Computed values

* amorphous Ge44Si23Te20Se13: r2SCAN+rVV10 (remark: a learned potential made the glass) electronic dielectric constant 15.5, static relative permittivity 22.9
* amorphous 52.9CaO·25.7B2O3·21.3Al2O3: r2SCAN+rVV10 (remark: a learned potential made the glass) electronic dielectric constant 2.69, static relative permittivity 8.58
* amorphous Al53Ba47 oxide: r2SCAN+rVV10 (remark: a learned potential made the glass) electronic dielectric constant 3.05, static relative permittivity 12.0
* amorphous Sb19Ge16S43Te22: r2SCAN+rVV10 (remark: a learned potential made the glass) electronic dielectric constant 8.76, static relative permittivity 17.5
* amorphous 55.7SnO2·19Al2O3·17.7SiO2·7.6In2O3: r2SCAN+rVV10 (remark: a learned potential made the glass) electronic dielectric constant 3.58, static relative permittivity 12.1
* a-Si0.51La0.3Zr0.19O1.023N0.551: r2SCAN+rVV10 (remark: a learned potential made the glass) electronic dielectric constant 4.10, static relative permittivity 16.7
* amorphous Ga91Mg9 oxide: r2SCAN+rVV10 (remark: a learned potential made the glass) electronic dielectric constant 3.49, static relative permittivity 11.0
* amorphous Al73Hf27 oxynitride with 47% N: r2SCAN+rVV10 (remark: a learned potential made the glass) electronic dielectric constant 4.23, static relative permittivity 14.6
* amorphous Zr57Al27Y16 oxynitride with 10% N: r2SCAN+rVV10 (remark: a learned potential made the glass) electronic dielectric constant 4.47, static relative permittivity 21.5
* a-Si0.63Y0.25Al0.12O1.253N0.374: r2SCAN+rVV10 (remark: a learned potential made the glass) electronic dielectric constant 3.13, static relative permittivity 9.16
* amorphous 61.1SnO2·24.3Al2O3·14.6In2O3: r2SCAN+rVV10 (remark: a learned potential made the glass) electronic dielectric constant 3.75, static relative permittivity 12.8
* a-Ge34Sb12Te54: r2SCAN+rVV10 (remark: a learned potential made the glass) electronic dielectric constant 19.9, static relative permittivity 41.1
* amorphous 51.7Ta2O5·20.7Al2O3·27.6GeO2: r2SCAN+rVV10 (remark: a learned potential made the glass) electronic dielectric constant 3.76, static relative permittivity 14.0